Simulation summary

[r²SCAN] MgPdSn in F-43m: bare conduction-electron plasma energy Ep = 7.57 eV, position of the lowest plasmon resonance = 2.72 eV, optical transparency window width ΔE above the plasmon = 0.00 eV, −ε1/ε2 at 633 nm = 4.4, absorptance averaged over the solar spectrum in the opaque limit = 20 %, light transmittance τv of a 10 nm layer = 68 %
[HSE06 + spin-orbit coupling] interface of CdS0.8125Se0.1875 with InP, coherently strained to (110)-oriented InP: hole barrier from CdS0.8125Se0.1875 into InP = -0.744 eV, theoretical energy gap of CdS0.8125Se0.1875 = 1.914 eV, theoretical energy gap of InP = 1.384 eV
[r2SCAN+rVV10] cubic ScPt3 (100) on orthorhombic Ba2PdF6 (100): shortest interatomic distance across the interface = 1.98 Å, dipole-induced potential shift at the interface = 0.00 eV
[r2SCAN+rVV10] film of NiAl (110) on anatase-structured TiO2 (101): interface spacing = 1.60 Å